First-principles data

formula  space group  system  method  remark  result  observed
Zr2NS  P63/mmc  -  DFT-r2SCAN  -  formation energy -1.8 eV per atom  -
zinc blende cadmium(II) telluride  F-43m  [001] axis strained uniaxially by +1.5%  Stillinger-Weber (force field)  -  energy relative to the unstrained cell 0.778 meV/atom; uniaxial stress, positive in tension 0.486 GPa  -
EuB2O3F2  Pnc2  -  DFT-r2SCAN  the magnetic order is undecided  largest atomic moment 6.82 μB; magnetisation 1.05 T; lead of parallel spins over the best other order 0.0 meV per magnetic atom  -
AgSbSe2 (silver antimony diselenide)  Fd-3m  -  DFT-HSE06  -  calculated band gap 0.6 eV  AgSbSe2 (Fm-3m): band gap = 0.58 eV (298 K)
NiPdO2  R-3m  double counting: following, kelvin: 600  PBEsol+DMFT at 600 K  -  magnetic ions' share of the states at the poorer edge of the gap by DMFT, taken as 0 if there is no gap or a wide band sets it 0.0 %  -
BaAu4Cd2  I4/mmm  -  r2SCAN, quasi-harmonic to first order  -  mean linear thermal expansion at 300 K by r2SCAN 25.0 10⁻⁶/K; mean Grüneisen parameter at 300 K by r2SCAN 3.09; thermal pressure coefficient at 300 K by r2SCAN 5.77 MPa/K  -
Cu3Hg(OH)6Cl2  R-3m  -  r2SCAN+rVV10  -  density 4.63 g/cm³; cohesive energy 3.51 eV/atom  -
RbRhO2  R-3m  temperature: 300  Boltzmann equation in PET-MAD, on a structure that the potential relaxed and DFT didn't  -  share of the lattice thermal conductivity that is tunnelling between modes at 300 K by the Boltzmann equation in a learned potential 1 %; share of the heat-carrying phonons' scattering that is by four-phonon collisions at 300 K by the Boltzmann equation in a learned potential 17 %; free path beyond which half of the heat is carried at 300 K by the Boltzmann equation in a learned potential 39.4 nm  -